DFT results

interface of LaY0.5Al0.5O3 with KNbO3 on LaY0.5Al0.5O3(001) by a dielectric-dependent hybrid+SOC (remark: this method failed a lab check: barrier for electrons) → conduction band offset ΔE_c (positive if lower in LaY0.5Al0.5O3) -3.650 eV